Simulation summary

Formula; Space group; System; Method; Remark; Result
MgZnO2; R-3m; +5.4% shear strain between [0001] and [11-20]; r2SCAN; -; "energy relative to the unstrained cell 6.588 meV/atom; shear stress 4.130 GPa"
Eu₃HgO (europium mercury oxide); Pm3̄m; -; r2SCAN+rVV10; -; "wavelength (dip in reflectance) 650 nm; reflectance (dip in reflectance) 40 %"
Ca₅Al₂Si₂N₈; Pbcn; T/K = 300; r2SCAN; -; "frequency below which heat is carried in 100 nm grains (50%) 90 cm-1; frequency below which heat is carried in 100 nm grains (90%) 366 cm-1"
Ag₂AuGe₂Si₃P₆; I4̄2m; -; HSE06; -; theoretical band gap 0.79 eV
HfRh₅P (hafnium rhodium phosphide); P4/mmm; -; r2SCAN; -; "field gradient Vzz (Hf) -6.90 ×10²¹ V/m²; field gradient's asymmetry (Hf) 0.00; quadrupole coupling size (Hf) 562 MHz; highest NQR line (Hf) 121 MHz; field gradient Vzz (P) 1.91 ×10²¹ V/m²; field gradient's asymmetry (P) 0.00"
CrO2F2; P21/c; electrons; r2SCAN + spin-orbit coupling; The electrons are so heavy that they may hop rather than move in bands, which the calculation assumes; "Seebeck coefficient at 300 K (doping 1e+18 per cm³) -786 μV/K; Seebeck coefficient at 300 K (doping 1e+19 per cm³) -588 μV/K; Seebeck coefficient at 300 K (doping 1e+20 per cm³) -389 μV/K; Seebeck coefficient at 300 K (doping 1e+21 per cm³) -191 μV/K"
Ni-Co-Al compound Ni₂CoAl₅; Imm2; -; r2SCAN; -; density of states within about 0.2 eV of the Fermi level 0.326 states/eV per atom
alpha-Si₃N₄; P31c; -; r2SCAN; -; "largest longitudinal e 0.16 C/m²; largest longitudinal d 0.4 pC/N; largest shear d 0.5 pC/N; size of hydrostatic d 0.2 pC/N; largest longitudinal g 5.6 mV m/N; largest thickness coupling k2 0.1 %"
Ho₂NiAs₂ (holmium nickel arsenide); P6₃/mmc; -; r2SCAN; -; "unscreened plasma energy of free electrons 2.14 eV; least unscreened plasma energy over polarisations 1.68 eV; lowest plasmon 0.56 eV; width of clear window above plasmon 0.00 eV; sunlight absorbed by an opaque piece 57 %; daylight through a 10 nm film 35 %"
Al2O3; Pbcn; N on O's site, site 8d at 0.15 0.39 0.4; r2SCAN with HSE06 band edges; -; "transition level above valence band (+3/+2) 0.84 eV; transition level below conduction band (+3/+2) 6.65 eV; transition level above valence band (+2/+1) 1.10 eV; transition level below conduction band (+2/+1) 6.39 eV; transition level above valence band (+1/0) 1.66 eV; transition level below conduction band (+1/0) 5.83 eV"
Hf-Cr-Co compound Hf₂Cr₃Co; C2/m; -; r2SCAN; -; "field gradient Vzz (Hf) -5.79 ×10²¹ V/m²; field gradient's asymmetry (Hf) 0.16; quadrupole coupling size (Hf) 472 MHz; highest NQR line (Hf) 101 MHz; field gradient Vzz (Co) -6.06 ×10²¹ V/m²; field gradient's asymmetry (Co) 0.31"
Mo₂Mn₄Al₃C₃ (molybdenum manganese aluminum carbide); C2/c; -; r2SCAN; -; "nearest neighbours (Mn–C) 2.00 Å; nearest neighbours (Mo–C) 2.07 Å; nearest neighbours (Mn–Al) 2.64 Å"